Compound	Symmetry	Theory	Remark	Result
SnGeSi2N4	#82	MACE-MPA-0 (machine-learned potential)	doubtful: it relaxed to a cell whose proportions differ from the given one's by over 8%	conventional cell volume 206.1 Å³; number of atoms in the cell 16
SrHg2As2	R-3m	r2SCAN	-	conventional cell volume (hexagonal axes) 426.9 Å³; number of atoms in the cell 15
RuCoB2	#119	PET-OMat-S (machine-learned potential)	-	conventional cell volume (Z = 4) 142.4 Å³; volume per atom 8.901 Å³
Ba4P2O	#64	r2SCAN	-	conventional cell volume (28 atoms) 893.4 Å³
ScRuIn5	#123	vdW-DF2	-	conventional cell volume (7 atoms) 176.5 Å³
inverse trirutile Cr2WO6	-	r²SCAN+U	-	conventional cell volume (18 atoms) 187.2 Å³; volume per atom 10.40 Å³
ZrNb4	#166	BLYP	-	conventional cell volume (hexagonal axes, Z = 3) 295.7 Å³
Sr2PdSn6	#164	r2SCAN	-	conventional cell volume 242.8 Å³; number of atoms in the cell 9
CoRuSbO6	#102	r²SCAN+U	-	conventional cell volume 196.2 Å³; number of formula units Z 2
AlN	F-43m	PET-MAD-S 1.6 (machine-learned potential)	-	conventional cell volume (8 atoms) 83.49 Å³; volume per atom 10.44 Å³
Ag16Mg7SnGe8O32	#82	r2SCAN	-	conventional cell volume (Z = 2) 1787 Å³
TlRhS2	#160	PET-OMAD-S (machine-learned potential)	-	conventional cell volume (hexagonal axes, 12 atoms) 235.9 Å³; volume per atom 19.66 Å³
ordered CoGe0.25Si0.75	#4	GFN1-xTB (tight binding)	-	conventional cell volume 185.7 Å³; number of atoms in the cell 16
gamma-silver tungsten oxide	-	vdW-DF3-opt2	-	conventional cell volume (Z = 8) 816.5 Å³; volume per atom 14.58 Å³
CaTa4O11	P6322	PBE	-	conventional cell volume (Z = 2) 421.4 Å³
åkermanite (dicalcium magnesium disilicate)	-	HSE06+D3	-	conventional cell volume (24 atoms) 297.8 Å³
ilmenite-type silver bismuthate	-	MACE-MPA-0 (machine-learned potential)	-	conventional cell volume (hexagonal axes) 460.4 Å³; number of formula units Z 6
NbSe2I2	#12	r²SCAN+D3(BJ)	-	conventional cell volume (20 atoms) 605.7 Å³
In3NP2	#156	r2SCAN	-	conventional cell volume 133.1 Å³; number of atoms in the cell 6; volume per atom 22.18 Å³
ZrTi7Si8	#47	PBEsol	-	conventional cell volume 233.4 Å³; number of formula units Z 1; volume per atom 14.59 Å³
Mn3Fe4Co	#12	PBEsol	-	conventional cell volume (16 atoms) 174.7 Å³
α-cristobalite silicon dioxide	#92	PBE	-	conventional cell volume 181.0 Å³; number of formula units Z 4
K2AlGaSe4	#82	PBEsol	-	conventional cell volume 450.6 Å³; number of atoms in the cell 16; volume per atom 28.16 Å³
Al6NP4As	#156	GFN1-xTB (tight binding)	-	conventional cell volume 240.4 Å³; number of atoms in the cell 12
LiNbRhGa	F-43m	r2SCAN	-	conventional cell volume 227.2 Å³; number of atoms in the cell 16
Zr2Co2Al	Immm	EAM (force field)	-	conventional cell volume (Z = 2) 166.4 Å³
BeCdSn2Sb3As	#8	r2SCAN	-	conventional cell volume (Z = 2) 474.2 Å³
LaFe2BSi	#63	PBE	-	conventional cell volume 300.0 Å³; number of formula units Z 4
Sc5As4S	#71	r2SCAN	-	conventional cell volume (20 atoms) 399.4 Å³
ZrBe16Ge7Si8P32	#82	r²SCANh	-	conventional cell volume (128 atoms) 2199 Å³
GdGaO3	C2/m	PBEsol	-	conventional cell volume (20 atoms) 253.1 Å³
gallia (Ga2O3)	#60	PBEsol	-	conventional cell volume 189.4 Å³; number of atoms in the cell 20